Simulation summary

Task: estimate the r2SCAN meta-GGA result for Ru<sub>3</sub>Zr<sub>2</sub>Yb (#123).
Answer: volume 17.8 Å³/atom

Q: What does MACE-MPA-0 (machine-learned potential) give for ZnLuPO (#166)?
A: The volume is 16.0 Å³/atom.

Task: estimate the r2SCAN meta-GGA result for AlMnSi<sub>2</sub> (#63).
Answer: volume 15.7 Å³/atom

Task: estimate the HSE06+D3 result for BaPH (R3m).
Answer: volume 23.4 Å³/atom